DFT results

crystal & symmetry & theory & remark & net magnetic moment [μB per formula unit] \\
\hline
AgPd7O12 & P2/m & DFT-r2SCAN & - & 0.52 \\
Mn2YbGe2 & I4/mmm & DFT-r2SCAN & - & 0.00 \\
ZnCu2O2 & P21 & DFT-r2SCAN & - & 0.00 \\
Ga2Pt6Ni & C2/m & DFT-r2SCAN & - & 0.00 \\
Ti7SnV16O32 & I-42m & r2SCAN+U & - & 0.00 \\
K4Cu11Se13 & I-42m & r2SCAN+rVV10 & - & 0.00 \\
InGeTe & R-3m & DFT-r2SCAN & - & 0.00 \\
Ga2Pt5Er & I4/mmm & DFT-r2SCAN & 4f moments left out & 0.00 \\
RhFrF6 & R-3 & DFT-r2SCAN & - & 0.00 \\
LiRb2TeBr & P4/nmm & DFT-r2SCAN & - & 0.00 \\
Co7Si16As & Fm-3m & DFT-r2SCAN & - & 0.00 \\
FeGa2O4 & Fd-3m & r2SCAN+rVV10 & the magnetic order is undecided & 0.00 \\
PuB12 & Fm-3m & OFR2 & other calculations of this phase find no net moment & 4.15 \\
Ti2Ta3C3N2 & R3m & DFT-r2SCAN & - & 0.00 \\
UCoNi & Imma & DFT-r2SCAN & - & 0.00 \\
Co6InO8 & I4/mmm & DFT-r2SCAN & another spin order may be lower & 0.78 \\
RbK2GaO5 & Cmc21 & DFT-r2SCAN & - & 0.00 \\
La3SbO3 & C2/m & DFT-HSE06 & - & 0.00 \\
Al3Co5 & Im-3m & LDA (VWN) & another spin order may be lower & 3.22 \\
AlTcB & Cmcm & DFT-r2SCAN & - & 0.00 \\
Cu4PtCe & F-43m & DFT-r2SCAN & - & 0.00 \\
Mo5P6 & P-6m2 & DFT-r2SCAN & - & 0.00 \\
Li2VF6 & P42/mnm & r2SCAN+rVV10 & the magnetic order is undecided & 1.00 \\
Th2AuSb3 & P-4m2 & DFT-PBE & - & 0.00 \\
tetragonal FeTe & - & revPBE & in its own antiferromagnetic order & 0.00 \\
AlCoRhMn & P-43m & DFT-r2SCAN & another spin order may be lower & 4.84 \\
SeO2 & Pmc21 & DFT-r2SCAN & - & 0.00 \\
C15 TaCo2 & Fd-3m & mBEEF & - & 2.86 \\
Ti3VO8 & C2/m & DFT-r2SCAN & another spin order may be lower & 1.00 \\
AuTlS2 & Cmcm & DFT-r2SCAN & - & 0.00 \\
TiCrO4 & Pmmm & r2SCAN+U & the magnetic order is undecided & 2.00 \\
CrLaS3 & Pnma & PBEsol+SOC & other calculations of this phase find no net moment & 3.00 \\